Co5Pd4 in I4/mmm was studied in r2SCAN meta-GGA, where its DOS within ~0.2 eV of EF equals 0.773 states/eV per atom, its spin polarization ratio near the Fermi energy equals -68.27 % and its max. atomic spin moment ms equals 2.094 μ_B.
A (100) slab of B2 caesium iodide (outermost layer a half layer of I, subsurface Cs) was studied in r2SCAN+rVV10, where its surface energy equals 0.3 J/m^2.
Within r2SCAN meta-GGA, OsBa3NaO6 in #167 is found to have a calculated band gap of 1.6 eV.
Cs2Pd4In3Ge2 in P-3m1 (no spin) was studied in r2SCAN+rVV10, where its formation energy from the elements equals -0.4 eV atom⁻¹.
Within r2SCAN with HSE06 band edges, a V_Sr center in SrBa2O3 in #71 (remark: further charges may be stable) is found to have an emission FWHM at 300 K for electron capture in charge state -1 of 0.43 eV.
Al2In4PSb5 in #156 (+1.5% biaxial strain in the (0001) plane) was studied in r2SCAN meta-GGA, where its lowest Γ-point phonon frequency excluding acoustic modes (imaginary reported as negative) equals 25.69 cm⁻¹.
Within r2SCAN+rVV10, Pt3CuO8 in #166 (at 600 K) (remark: metallic, and in good metals electrons carry most of the heat; the lattice part leaves out scattering by electrons, so may be too high) is found to have a lattice thermal conductivity κL of an individual 100 nm crystallite along the a axis of 17 W m-1 K-1, a phonon thermal conductivity in the b direction inside one 100 nm grain of 17 W m-1 K-1 and a grain-interior phonon thermal conductivity parallel to c at 100 nm grain size of 1.3 W m-1 K-1.
NiSi2 in Fm-3m (+3% uniaxial strain along [110], other dimensions held) was studied in GFN1-xTB (tight binding), where its lowest Γ-point phonon frequency excluding acoustic modes (imaginary reported as negative) equals 125.4 cm⁻¹.
Within SG4, a (001) slab of Mo3VNb in #63 (8.8 Å film) is found to have a DOS within ~0.2 eV of EF of 0.781 states/eV per atom.
Within r2SCAN + SOC, holes in the valence band of ScY3O6 in #206 (remark: The holes are so heavy that they may hop rather than move in bands, which the calculation assumes) is found to have a Seebeck coefficient α for a doping density of 1e+18/cm³ at 900 K of 843 uV/K, a Seebeck coefficient α for a doping density of 1e+19/cm³ at 900 K of 645 uV/K, a Seebeck coefficient α for a doping density of 1e+20/cm³ at 900 K of 446 uV/K and a Seebeck coefficient α for a doping density of 1e+21/cm³ at 900 K of 248 uV/K.
Within r2SCAN+U, Co2CuF9 in #5 (remark: has imaginary modes) is found to have a min. phonon freq. (imag. as negative) of -70 cm⁻¹, an ω_max of 678 cm⁻¹ and a maximum longitudinal phonon frequency at the Gamma point of 677 cm⁻¹.
In3Ti9C2 in #164 was studied in r2SCAN meta-GGA, where its formation energy from the elements equals -0.5 eV atom⁻¹.
Within r2SCAN meta-GGA, ZnEuGeS4 in #70 is found to have an EFG tensor eigenvalue Vzz for Zn of 6.61 ×10²¹ V/m², an electric field gradient asymmetry η at the zinc nucleus of 0.11, a Zn quadrupolar coupling constant CQ (absolute value) of 19.5 MHz, a highest Zn NQR frequency of 5.84 MHz, an EFG tensor eigenvalue Vzz for Ge of 7.76 ×10²¹ V/m² and an electric field gradient asymmetry η at the germanium nucleus of 0.46.
Within r2SCAN+rVV10, the 121Sb Mössbauer parameters of InBa2SbTe5 in #62 is found to have an antimony isomer shift referenced to InSb of -6.30 mm/s, a Mössbauer quadrupole coupling of antimony of 3.71 mm/s, an EFG tensor eigenvalue Vzz for Sb of -8.47 ×10²¹ V/m² and an electric field gradient asymmetry η at the antimony nucleus of 0.19.
Within r2SCAN+rVV10 with HSE06 band edges, a Ge_i center in beta-germanium disulphide (in the growth that favours it most) (remark: further charges may be stable) is found to have a defect formation energy ΔHD,q (q = +2, EF = EV) of -1.63 eV, a defect formation energy ΔHD,q (q = +1, EF = EV) of 0.29 eV, a defect formation energy ΔHD,q (q = 0, EF = EV) of 1.31 eV, a defect formation energy ΔHD,q (q = -1, EF = EV) of 4.35 eV and a defect formation energy ΔHD,q (q = -2, EF = EV) of 7.33 eV.
a-In18Ge27Te26Se29 (at.%) was studied in r2SCAN meta-GGA (remark: a learned potential made the glass), where its static dielectric constant ε0 equals 20.862.
AgPd8Ca3 in #160 was studied in r2SCAN meta-GGA, where its unscreened Drude plasma energy equals 3.61 eV, its smallest principal value of unscreened ħω_p equals 3.30 eV, its lowest bulk plasmon energy equals 8.87 eV, its −ε1/ε2 at 633 nm equals 0.51, its solar absorptivity of the opaque material equals 37 % and its luminous transmittance of a 10 nm thick film equals 32 %.
CaTiS3 in Pm-3m was studied in WC, where its volume per atom equals 21 Å3/atom.
Within HSE06 hybrid DFT, the (Si_C + Ti_Si) complex in 4H-carborundum is found to have a (+3/+1) charge transition level above the VBM of 0.27 eV, a (+3/+1) charge transition level below the CBM of 2.87 eV, a (+1/0) charge transition level above the VBM of 0.69 eV, a (+1/0) charge transition level below the CBM of 2.45 eV, a (0/-1) charge transition level above the VBM of 2.92 eV and a (0/-1) charge transition level below the CBM of 0.22 eV.
ordered BeTe0.25Se0.75 in #121 was studied in r2SCAN+rVV10, where its magnetization M equals 0.0 μB per atom.
VMgP4O12 in #15 was studied in r2SCAN+U, where its E_above_hull equals 8 meV/atom and its ρ equals 2.99 g/cm³.
Zn15Mg2Sr2 in #166 was studied in r2SCAN meta-GGA, where its interstitial electron count per f.u. equals 0.08.
BiAu5Pd6 in #71 was studied in r2SCAN meta-GGA, where its C11 equals 199 GPa, its C12 equals 145 GPa, its C13 equals 115 GPa, its C22 equals 177 GPa, its C23 equals 148 GPa and its C33 equals 196 GPa.
Ti3S4Te2 in #164 was studied in rev-vdW-DF2, where its formation energy from the elements equals -1.2 eV atom⁻¹.